Computed values

crystal  functional  active dopant conc. (surface) [10¹⁹ cm⁻³]
30 nm of Ge with 1.03×10²⁰ cm⁻³ Ga on 1×10¹⁷ cm⁻³ P, after 395 s at 633 °C  VASP (PBE)  10.2